Calculated properties

Rb<sub>4</sub>NaCu<sub>3</sub>F<sub>12</sub> (space group I4/mmm) was studied in DFT-r2SCAN, where its total spin moment equals 0.00 μB/formula unit.
TiCuSiAs (space group P4/nmm) was studied in DFT-r2SCAN, where its magnetic moment per formula unit equals 0.00 μB.
Within DFT-PBE, Y2Ti2O3S3 (space group P-4m2) (remark: another spin order may be lower) is found to have a magnetic moment of 0.96 μB/formula unit.
Within DFT-r2SCAN, YCu3O3 (space group Pnna) is found to have a total magnetic moment of 0.00 μB/formula unit.